DFT results

SmK2F5 (Pnma) by DFT (r2SCAN) => unit cell volume (32 atoms) 526.4 Å³